Calculated properties

When hydrogen in an interstitial position (Hᵢ) in Pd₆Mg₂Pr₃ (Im-3m, cubic) is calculated with DFT (r2SCAN) (remark: 4f moments left out), the binding energy of one added H atom is 0.73 eV, the volume that one added H atom takes up is -0.2 Å³ and the change of the cell's net moment with one H atom added is -0.87 μB.
When hydrogen in an interstitial position (Hᵢ) in hP16-tungsten triboride is calculated with DFT (r2SCAN), the binding energy of one added H atom is -1.26 eV, the volume that one added H atom takes up is 2.0 Å³ and the change of the cell's net moment with one H atom added is 0.00 μB.
We ran DFT (r2SCAN) on interstitial H in Pd3Pb (Pm-3m) and found that its binding energy of one added H atom is 0.07 eV, its volume that one added H atom takes up is 2.0 Å³ and its change of the cell's net moment with one H atom added is 0.00 μB.
When hydrogen in an interstitial position (Hᵢ) in Pd₂Ca₅ (C2/c, monoclinic) is calculated with DFT (r2SCAN), the binding energy of one added H atom is 0.72 eV, the volume that one added H atom takes up is -8.1 Å³ and the change of the cell's net moment with one H atom added is 0.00 μB.
We ran DFT (r2SCAN) on hydrogen in an interstitial position (Hᵢ) in Cu₅Gd (F-43m, cubic) and found that its binding energy of one added H atom is 0.07 eV, its volume that one added H atom takes up is 3.1 Å³ and its change of the cell's net moment with one H atom added is 0.00 μB.
When hydrogen in an interstitial position (Hᵢ) in IrSbTe (P2₁3, cubic) is calculated with r2SCAN+rVV10, the binding energy of one added H atom is -1.02 eV, the volume that one added H atom takes up is 4.4 Å³ and the change of the cell's net moment with one H atom added is 0.00 μB.